InSnF3 (space group Cmc21) by r2SCAN+rVV10 (remark: has imaginary modes; without LO-TO splitting) => highest optical phonon frequency at Γ 373 cm^-1
RhCu₇ (space group No. 225) by DFT-r2SCAN (remark: without LO-TO splitting) => highest optical phonon frequency at Γ 278 cm^-1
Rb₂HfSe₃ (space group No. 63) by r2SCAN+rVV10 (remark: has imaginary modes; without LO-TO splitting) => highest optical phonon frequency at Γ 267 cm^-1
AlIrLi2 (space group I4/mmm) by PET-OMat-S (machine-learned potential) (remark: without LO-TO splitting) => highest optical phonon frequency at Γ 468 cm^-1